DFT results

When orthorhombic Pt2Ge3(100) on hexagonal LiO(0001) is calculated with r2SCAN+rVV10, the closest atomic contact across the interface is 2.33 Å and the interfacial dipole shift is 1.78 eV.
We ran r2SCAN+rVV10 on cubic Pt(100) on cubic CdSe(110), lattice match 2 and found that its closest atomic contact across the interface is 2.42 Å and its interfacial dipole shift is 0.823 eV.
When P-4m2 Si3Ge(210) [diamond structure (310)] on I4mm Pb2ZrTiO6(100) [perovskite (110)] is calculated with r2SCAN+rVV10, the closest atomic contact across the interface is 1.68 Å and the interfacial dipole shift is 2.87 eV.
When monoclinic HfTe3(10-1) on SiC(110) (F-43m), lattice match 2 is calculated with r2SCAN+rVV10, the closest atomic contact across the interface is 2.20 Å and the interfacial dipole shift is -0.355 eV.
When cubic Cu2O(110) on orthorhombic BaMgF4(010) is calculated with r2SCAN+rVV10, the closest atomic contact across the interface is 1.93 Å and the interfacial dipole shift is -0.15 eV.
We ran r2SCAN+rVV10 on cubic PrH2(110) on orthorhombic RuAs2(010) and found that its closest atomic contact across the interface is 1.73 Å and its interfacial dipole shift is -3.07 eV.
We ran r2SCAN+rVV10 on P-4m2 InGaAs2(001) [zincblende (100)] on F-43m InAs(100), fit 4 and found that its minimum atom–atom separation across the interface is 2.63 Å.
We ran r2SCAN+rVV10 on rhombohedral As(0001) on hexagonal InGaO3(0001) and found that its closest atomic contact across the interface is 2.93 Å and its interfacial dipole shift is 0.19 eV.